## BaCaZr2O6 [Amm2]
MACE-MPA-0 (machine-learned potential) results
volume of the conventional unit cell: 301.8 Å³
number of formula units Z: 2
volume per atom: 15.09 Å³

## Ti$_3$HfSi$_4$ [Pm, monoclinic]
DFT (LDA) results
volume of the conventional unit cell: 236.5 Å³
number of formula units Z: 2

## ZrVSSe$_3$ [P3m1, trigonal]
PBE+D3(BJ) results
volume of the conventional unit cell: 125.5 Å³
number of formula units Z: 1

## SnSeTe [P2$_1$/m, monoclinic]
r²SCAN+D3(BJ) results
volume of the conventional unit cell: 177.0 Å³
number of formula units Z: 2
volume per atom: 29.50 Å³

## C$_8$H$_6$Se$_2$ [P2$_1$/c, monoclinic]
HSE06+D3(BJ) results
volume of the conventional unit cell: 382.5 Å³
number of atoms in the cell: 32

## alpha-cristobalite SiO2 [P41212]
WC results
volume of the conventional unit cell (Z = 4): 160.3 Å³

## CoMnB$_2$ [P2$_1$/m, monoclinic]
MACE-MPA-0 (machine-learned potential) results
volume of the conventional unit cell: 62.67 Å³
number of formula units Z: 2

## PdAsS [P2$_1$3, cubic]
r²SCAN+rVV10 results
volume of the conventional unit cell (12 atoms): 212.4 Å³

## Hf$_2$BiKO$_6$ [Amm2, orthorhombic]
DFT-PBEsol results
volume of the conventional unit cell: 278.4 Å³
number of formula units Z: 2

## SiGe$_5$ [I$\bar{4}$m2, tetragonal]
GFN1-xTB (tight binding) results
volume of the conventional unit cell: 287.4 Å³
number of atoms in the cell: 12

## yttrium monoaluminate [R$\bar{3}$c, rhombohedral]
PET-OMat-S (machine-learned potential) results
volume of the conventional unit cell (hexagonal axes): 310.7 Å³
number of formula units Z: 6

## Ac2Mo3O12 [C2/c]
DFT-r2SCAN results
volume of the conventional unit cell (Z = 4): 1108 Å³
volume per atom: 16.30 Å³

## Cu3NbSe2S2 [Cmm2]
DFT-PBEsol results
volume of the conventional unit cell (16 atoms): 334.4 Å³
volume per atom: 20.90 Å³

## Cd$_5$S$_4$Se [R3m, rhombohedral]
DFT-r2SCAN results
volume of the conventional unit cell (hexagonal axes): 781.5 Å³
number of formula units Z: 3

## EuGd2BeO5 [P21/c]
DFT-r2SCAN results
volume of the conventional unit cell: 433.4 Å³
number of atoms in the cell: 36
volume per atom: 12.04 Å³

## NbRb$_3$O$_8$ [I$\bar{4}$2m, tetragonal]
DFT-PBEsol results
volume of the conventional unit cell: 396.2 Å³
number of formula units Z: 2

## La4S4TeSe [C2/m]
PET-OMAD-S (machine-learned potential) results
volume of the conventional unit cell (20 atoms): 677.7 Å³

## Sn$_3$CaS$_4$ [Pm$\bar{3}$m, cubic]
DFT-PBEsol results
volume of the conventional unit cell: 187.4 Å³
number of atoms in the cell: 8
volume per atom: 23.42 Å³

## dititanium carbide [Fd$\bar{3}$m, cubic]
PET-OMat-S (machine-learned potential) results
volume of the conventional unit cell: 644.5 Å³
number of atoms in the cell: 48
volume per atom: 13.43 Å³

## Co4Pt [I4/m]
DFT-r2SCAN results
volume of the conventional unit cell (10 atoms): 118.8 Å³
volume per atom: 11.88 Å³

## Te2O3F2 [P-1]
r²SCAN+D4 results
volume of the conventional unit cell (14 atoms): 202.2 Å³

## PbC$_2$Si$_5$ [Cm, monoclinic]
DFT-PBEsol results
volume of the conventional unit cell: 253.5 Å³
number of atoms in the cell: 16

## Fe4AlGeO8 [R3]
DFT-r2SCAN results
volume of the conventional unit cell (hexagonal axes, 168 atoms): 1727 Å³

## SbScSe$_2$Te [R3m, rhombohedral]
PET-OMat-S+D3(BJ) (machine-learned potential) results
volume of the conventional unit cell (hexagonal axes): 393.3 Å³
number of formula units Z: 3